First-principles data

crystal  theory  remark  density [g cm⁻³]
amorphous Si-O-N (N/(N+O) = 0.32)  r2SCAN+rVV10  a learned potential made the glass  2.57